Compound & Symmetry & Case & Functional & Migration barrier E_m in the [1 0 1] direction [eV] \\
\hline
HfO2 & P21/c & As migration by the interstitial mechanism, monoclinic, charge +3 & HSE06 & 3.38 \\